DFT results

HSE06 run on KYGeS4 (P21), (10-1) surface, ending in Y over S, from the bulk band edges finished: surface electron affinity = 2.49 eV
HSE06 run on MgAl2TeSe3 (P1), (001) surface, ending in half a plane of Al over Te, from the bulk band edges finished: surface electron affinity = 3.52 eV
r2SCAN+rVV10 run on Ag2SnTe3 (Cmc21), (110) surface, ending in AgSnTe2 over Ag2Te2, from the bulk band edges finished: surface electron affinity = 4.78 eV
HSE06 run on trigonal ordered ZnTe₀.₈Se₀.₂(10-10) surface (P3m1), terminated by Zn₅Te₅ over Zn₅Te₃Se₂, from the bulk band edges finished: surface electron affinity = 4.07 eV
r2SCAN run on α-strontium metasilicate(1 1 0) surface (C2/c), terminated by a half-occupied layer of Sr over O, from the bulk band edges finished: surface electron affinity = 0.77 eV
HSE06 run on monoclinic Ga₂VMoO₆(1 0 0) surface (C2/c), terminated by Ga over O, from the bulk band edges finished: surface electron affinity = 3.57 eV
HSE06 run on stannite-type Cu₂FeGeSe₄(1 0 1) surface, terminated by a half-occupied layer of Ge over Se, from the bulk band edges finished: surface electron affinity = 4.61 eV
HSE06 run on CaIr2P2 (P3221), (0001) surface, ending in Ir over P, from the bulk band edges finished: surface electron affinity = 3.96 eV
r2SCAN+U run on 1:2 ordered perovskite barium nickel niobate(01-12) surface, terminated by a half-occupied layer of O over Ba, from the bulk band edges finished: surface electron affinity = 2.28 eV
r2SCAN run on orthorhombic CuAlSeS(0 1 1) surface (I2₁2₁2₁), terminated by Se over Al, from the bulk band edges finished: surface electron affinity = 3.61 eV
HSE06 run on monoclinic La₃WO₇(1 2 -1) surface (P2₁/m), terminated by a half-occupied layer of O over O and O, from the bulk band edges finished: surface electron affinity = 2.21 eV
r2SCAN run on orthorhombic magnesium chromate(0 1 1) surface (Cmcm), terminated by 4 O over Cr, from the bulk band edges finished: surface electron affinity = 5.78 eV
HSE06 run on LaRhGeO (P4/nmm), (100) surface, 8.2 Å film finished: surface electron affinity = 3.50 eV
r2SCAN run on hexagonal SrAgP(0001) surface (P6₃/mmc), terminated by a half-occupied layer of Sr over AgP, from the bulk band edges (remark: The ionisation energy lies outside the usual range, so it may be wrong) finished: surface electron affinity = 0.79 eV
r2SCAN run on hexagonal chromium dinitride(10-12) surface (P6₃/mmc), terminated by CrN₂ over CrN₂, from the bulk band edges finished: surface electron affinity = 3.87 eV
r2SCAN run on hexagonal Zr₂N₂Se(0001) surface (P6₃/mmc), terminated by a half-occupied layer of Se over Zr, from the bulk band edges finished: surface electron affinity = 5.58 eV
r2SCAN+rVV10 run on alpha-arsenic telluride(0 0 1) surface, terminated by As over Te, from the bulk band edges finished: surface electron affinity = 4.28 eV
r2SCAN+U run on CrV3O9 (C2/c), (10-1) surface, ending in O over O, from the bulk band edges finished: surface electron affinity = 6.94 eV
HSE06 run on tetragonal ordered Mg₀.₂Cd₀.₈O(1 1 0) surface (I4/mmm), 9.3 Å slab finished: surface electron affinity = 3.97 eV
r2SCAN run on calcite-type gallium borate(01-12) surface (R-3c), terminated by a half-occupied layer of BO over O, from the bulk band edges finished: surface electron affinity = 3.93 eV
vdW-DF-C09 run on HgTl4S2 (P-1), (100) surface, 7.8 Å film finished: surface electron affinity = 3.38 eV
HSE06 run on monoclinic SrTa₂V₂O₁₁(0 0 1) surface (Cm), terminated by a half-occupied layer of SrO₂ over V, from the bulk band edges finished: surface electron affinity = 2.55 eV
r2SCAN+U run on triclinic Ni₃Fe₄(PO₄)₆(0 0 1) surface (P-1), terminated by a half-occupied layer of O over FeO, from the bulk band edges finished: surface electron affinity = 5.11 eV
r2SCAN run on monoclinic AgSnO(AsO₄) (C2/c), (1 1 -1) facet, terminated by O over Sn, from the bulk band edges finished: surface electron affinity = 5.18 eV